Calculated properties

As2Li2Th (P-3m1) | HSE06+D3 | calculated energy gap 1.37 eV